When CaZnO2 (Pna21) is calculated with DFT (r2SCAN), the wavenumber ν̃ of the most intense IR line is 386 1/cm, the absolute infrared intensity of the most intense band is 493 km/mol, the total integrated IR intensity is 2175 km/mol and the ωLO,max is 614 1/cm. When Cu1 La2 Mn1 O6 (No. 12) is calculated with r2SCAN+U and HSE06, the wavenumber ν̃ of the most intense IR line is 553 1/cm, the absolute infrared intensity of the most intense band is 1429 km/mol, the total integrated IR intensity is 10333 km/mol and the ωLO,max is 711 1/cm.